Simulation summary

formula	symmetry	case	functional	XPS binding energy shift [eV]	initial-state contribution to the binding energy shift [eV]	core-hole screening contribution to the binding energy shift [eV]
promethium silver chloride Pm₇AgCl₁₂	R3̄	Pm 3d core level, reference: fcc promethium, in space group 225	r2SCAN	1.16	1.05	0.11